First-principles data

Sr2ZrO4 (space group No. 55); HSE06; theoretical lowest direct bandgap 5.112 eV
WCoNi2 (space group No. 139); PET-OMat-S (machine-learned potential); B0 243 GPa
MgGa6Al (space group P4/mmm), at 7.5 GPa; HSEsol; theoretical band gap 0.0 eV
SrNb2O6 (space group No. 14), at 300 K; r2SCAN; frequency at which the normalised accumulated lattice thermal conductivity for 100 nm crystallites reaches 50% 76 cm-1; frequency at which the normalised accumulated lattice thermal conductivity for 100 nm crystallites reaches 90% 229 cm-1
HfVS4 (space group No. 12); r2SCAN+rVV10; elastic modulus c44 42.7 GPa; elastic modulus c55 31.2 GPa; elastic modulus c66 16.3 GPa; elastic modulus c15 -10.4 GPa; elastic modulus c25 -6.4 GPa; elastic modulus c35 -34.0 GPa
La6MgAg5 (space group No. 71); r2SCAN; Vzz(Mg) -0.32 ×10²¹ V/m²; Mg-site field-gradient asymmetry parameter 0.25; magnitude of e²qQ/h at the Mg site 1.56 MHz; highest Mg NQR frequency 0.461 MHz
MgAu3Sn (space group No. 59); r2SCAN; nearest-neighbour bond length d(Mg–Au) 2.71 Å; shortest Au–Au distance 2.74 Å; nearest-neighbour bond length d(Au–Sn) 2.85 Å
HfNb2N (space group No. 129); HSE06; density of electronic states g(E) within roughly 0.2 eV on either side of the Fermi level 0.605 states/eV per atom
BaAs2O6 (space group No. 162); r2SCAN; Vzz(Ba) -20.3 ×10²¹ V/m²; Ba-site field-gradient asymmetry parameter 0.00; magnitude of e²qQ/h at the Ba site 116 MHz; highest Ba NQR frequency 58.1 MHz; Vzz(As) 0.78 ×10²¹ V/m²; As-site field-gradient asymmetry parameter 0.00
CaCuAl (space group No. 62); r2SCAN (remark: metallic, and in good metals electrons carry most of the heat); Pugh's ductility index (B/G) 1.82; longitudinal elastic wave velocity (vl) 5.39 km/s; transverse sound velocity 3.04 km/s; average speed of sound 3.38 km/s; Debye characteristic temperature 372 K; minimal lattice thermal conductivity (k_min) 0.87 W m⁻¹ K⁻¹
Gd2O3 (space group No. 206), O 1s core level, reference: IrO2, in space group 136; r2SCAN; core-level binding energy referenced to the VBM 527.49 eV; core-level binding energy shift -2.51 eV; ΔBE (initial-state contribution) -3.92 eV; relaxation contribution to the binding energy shift 1.41 eV
Ti3Rh4In (space group No. 51); r2SCAN; unscreened plasma energy of the conduction electrons 2.86 eV; lowest bare plasma energy over all polarisations 1.75 eV; first (lowest) plasmon energy 12.11 eV; opaque-surface solar absorptance α_sol 46 %; luminous transmittance T_lum for a 10 nm thin film 23 %; spectral width of the indefinite-permittivity range 0.00 eV
CaSnN2 (space group Fd-3m); r2SCAN; formation enthalpy -0.6 eV per atom
Sn4GeSi3 (space group No. 160); PBEsol (remark: doubtful); density of electronic states g(E) within roughly 0.2 eV on either side of the Fermi level 0.221 states/eV per atom
Sc11Nb3O24 (space group No. 1), Sc self-interstitial; r2SCAN with HSE06 band edges; (3+/2+) thermodynamic transition level above the valence band edge 3.38 eV; (3+/2+) thermodynamic transition level below the conduction band edge 1.14 eV
In5SbTe9 (space group No. 157); SCAN+rVV10; density of electronic states g(E) within roughly 0.4 eV on either side of the Fermi level 0.271 states/eV per atom